DFT results

compound; space group; system; theory; binding energy of one added Fe atom [eV]; volume that one added Fe atom takes up [Å³]; change of the cell's net moment with one Fe atom added [μB]
cubic tantalum gallium nitride (Ta₃Ga₂N); P4₁32; interstitial Fe atom; r2SCAN; -3.83; 15.1; 1.42